Computed values

DFT-r2SCAN gives orthorhombic Co3 Rh2 Ru3 (Pmm2) an enthalpy of formation of 0.09 eV/atom.
DFT-r2SCAN predicts that monoclinic Ag1 Al5 Cu2 Ni2 (C2/m) has an enthalpy of formation of -0.36 eV/atom.
DFT-r2SCAN gives ZnMoO4 (I-4) (no spin) an enthalpy of formation of -1.94 eV/atom. Measurements on ZnMoO4 (P-1) find a formation enthalpy of -1139.7 kJ/mol.
vdW-DF-cx gives orthorhombic F2 O1 Th1 (Pmmn) (remark: doubtful: it includes the strain energy of another functional's geometry) an enthalpy of formation of -4.05 eV/atom. In the lab, F2 O1 Th1 (phase not stated) shows a formation enthalpy of -401 kcal/mol (298 K).
RPA@r2SCAN predicts that trigonal C4 Mo1 Si3 (P3m1) has an enthalpy of formation of 0.00 eV/atom.
r2SCAN+rVV10+SOC gives trigonal Re4 S3 Se5 (P3m1) an enthalpy of formation of -0.22 eV/atom.
r2SCAN+rVV10 gives hexagonal ZnSe an enthalpy of formation of -0.82 eV/atom. When ZnSe (F-43m) is measured, the formation enthalpy is -163 kJ/mol (298 K).
PET-OMat-S (machine-learned potential) predicts that tetragonal Hf2 In1 Nb2 (I4/mmm) has an enthalpy of formation of -0.12 eV/atom.
r2SCAN+rVV10 gives Ru3CuNiAl5 (Pm) (remark: doubtful: it includes the strain energy of another functional's geometry) an enthalpy of formation of -0.69 eV/atom.
DFT-r2SCAN gives hexagonal C2 V3 Zn1 (P6₃/mmc) an enthalpy of formation of -0.50 eV/atom.
MACE-MPA-0 (machine-learned potential) gives trigonal C4 Hf1 Nb1 Si2 (P3m1) an enthalpy of formation of -0.05 eV/atom.
DFT-r2SCAN predicts that tetragonal B3 La1 N1 (I4/mmm) has an enthalpy of formation of -0.93 eV/atom.